monoclinic CoGe(100) on a cubic Au(110) substrate | r²SCAN+rVV10 | work of separation per unit area: 2.51 J m⁻² | shortest interfacial contact distance: 2.49 Å | Φ(film) − Φ(substrate): -0.393 eV